DFT results

DFT (PBEsol) run on Cu3Au-type Pt3Sn finished: lowest optical phonon at the zone centre (negative if imaginary) = 90.79 cm⁻¹
r2SCAN+U run on YCrTaO6 [P-31c] finished: site moments (Cr) = 1.72 μB
DFT (r2SCAN) run on Ho(IO3)3 [No. 14] finished: nearest neighbours (I–O) = 1.80 Å, nearest neighbours (Ho–O) = 2.28 Å
r2SCAN + SOC run on ordered Mg0.25Cd0.75O [No. 65] (remark: The undoped crystal's own electrons and holes change the coefficient by 10 μV/K or more up to 10¹⁸ per cm³ at 600 K and up to 10¹⁹ at 900 K, and the second set's often at heavier doping and lower temperature too. Those values, of which some even have their sign reversed, hang on the gap, and on giving electrons and holes the same relaxation time. r2SCAN usually makes a gap too narrow. HSE06 gives these bands a gap of 1.33 eV) finished: undoped Seebeck coefficient (300 K) = -498 μV/K, undoped Seebeck coefficient (600 K) = -207 μV/K, undoped Seebeck coefficient (900 K) = -120 μV/K
DFT (r2SCAN) run on amorphous B0.5Ti0.5O1.07N0.46 on SiGe3 (remark: a learned potential made the glass; this method failed its lab check) finished: insulator density = 2.758 g/cm³, insulator's optical permittivity = 4.264
r2SCAN+U+rVV10 run on vacancy-ordered double perovskite Cs2WCl6 [Fm-3m] finished: electron density of states mass = 7.1 m_e, effective density of conduction states at 300 K = 4.8e+20 per cm³, distance to the next conduction band of its spin = 0.92 eV, hole mass = 6.3 m_e, hole density of states mass = 6.0 m_e, effective density of valence states at 300 K = 3.7e+20 per cm³
r2SCAN shifted to the HSE06 gap run on FrCa2Ta3O10 [No. 123] finished: refractive index at long wavelengths = 1.96, electronic permittivity = 3.86, refractive index at 589 nm = 2.00, birefringence at long wavelengths = 0.057, birefringence at 589 nm = 0.057, Abbe number = 35
HISS run on La2Se3 [P21/m], (110) surface, 11.3 Å film finished: calculated smallest direct gap = 2.341 eV; vs measured: bulk La2Se3 (I-43d): band gap 2.3 eV
DFT (r2SCAN) run on SrSn3Se4 [No. 221] finished: magnetic moment = 0.00 μB per atom
r2SCAN+rVV10 run on TlAg2RuCl8 [No. 10] finished: energy above hull = 23 meV/atom, cohesive energy = 2.97 eV/atom, density = 4.73 g/cm³, formation energy with spin-orbit coupling = -0.804 eV/atom
HSE06 + SOC run on MoSBr [No. 216] finished: undoped Seebeck coefficient with scattering by density of states (900 K) = -972 μV/K
DFT (r2SCAN) run on MgBeHg4Se6 [No. 156] finished: density = 6.716 g/cm³, mean distance to the nearest neighbour = 2.544 Å, lattice constant a = 4.226 Å, lattice constant c = 20.93 Å, mean distance from the Hg site to its 4 nearest neighbours = 2.651 Å
r2SCAN + SOC run on Ba4Zr3O10 [No. 139], mobile electrons finished: Seebeck coefficient at 300 K (doping 1e+18 per cm³) = -482 μV/K, Seebeck coefficient at 300 K (doping 1e+19 per cm³) = -286 μV/K, Seebeck coefficient at 300 K (doping 1e+20 per cm³) = -109 μV/K, Seebeck coefficient at 300 K (doping 1e+21 per cm³) = -44 μV/K
DFT (r2SCAN) run on LaGa2Al [No. 12] finished: elastic constant (C11) = 163 GPa, elastic constant (C12) = 34.5 GPa, elastic constant (C13) = 33.4 GPa, elastic constant (C22) = 140 GPa, elastic constant (C23) = 47.8 GPa, elastic constant (C33) = 150 GPa
PET-MAD-S 1.6 (machine-learned potential) run on K3H2F [No. 164] finished: formation energy = -1.18 eV per atom
PBEsol+DMFT run on FeRhCoSi [No. 216], -2% uniaxial strain along [001] finished: largest lasting moment of a d shell in the paramagnet = 2.678 μB, largest instantaneous moment of a d shell = 2.843 μB
DFT (r2SCAN) run on Zr3Ca on amorphous HfO2 (remark: a learned potential made the glass; this method failed a lab check: effective work function on HfO₂) finished: effective work function = 3.280 eV
DFT (r2SCAN) run on MgCoRh2N [No. 123] finished: permittivity at 633 nm (ε1) = -8.5, permittivity at 633 nm (ε2) = 18
SevenNet-0 (machine-learned potential) run on AlP [No. 136], +0.5% biaxial strain in the (100) plane finished: volume = 21.3 Å³ per atom
DFT (r2SCAN) run on Ni9GaB8 [No. 63], point defect P_i (remark: with one B atom pushed out of its site) finished: volume that one added P atom takes up = 14.6 Å³
r2SCAN+rVV10 run on MgPd(100)/CrSb(10-10) finished: work of separation = 2.64 J/m², shortest distance across = 2.59 Å, contact potential = -0.44 eV
DFT (r2SCAN) run on Sr4LaIn5 [P4/mmm] finished: absorption of a small sphere in water (400 to 700 nm) = 26 μm²/μm³, absorption of a small sphere in water (700 to 1350 nm) = 6.4 μm²/μm³
hybrid DFT (HSE06) run on C54-TiSi2(010) contact on Si(001) with Y_Ti at the interface, 1.35×10¹⁴ per cm² (remark: an idealized interface; the same calculation in r2SCAN failed its lab check) finished: shift of the electron barrier (doped less clean) = -0.03 eV
PET-OMAD-S (machine-learned potential) run on Sr2PdTeO6 [No. 12] finished: lowest optical phonon at the zone centre (negative if imaginary) = 107.1 cm⁻¹, mean lattice thermal conductivity at 300 K = 5.565 W/(m K), mean lattice thermal conductivity at 300 K with a single isotope of each element = 5.591 W/(m K)